Calculated properties

[r2SCAN meta-GGA] SnB4O7 (space group P2/c): bulk modulus = 47 GPa
[r2SCAN+rVV10] orthorhombic TiTa2Mo (space group Immm, No. 71): bulk modulus = 190 GPa
[r2SCAN+U] rhombohedral NiScF6 (space group R-3, No. 148): bulk modulus = 24 GPa
[r2SCAN meta-GGA] monoclinic Gd2MoO6: bulk modulus = 119 GPa
[r2SCAN+rVV10] La2RhSi (space group Amm2): bulk modulus = 69 GPa
[r2SCAN meta-GGA] ZrNi2Rh (space group P4/mmm): bulk modulus = 196 GPa
[r2SCAN+U] rhombohedral VSiO3 (space group R-3, No. 148): bulk modulus = 228 GPa
[r2SCAN meta-GGA] ScAu3 (space group I4/mmm): bulk modulus = 136 GPa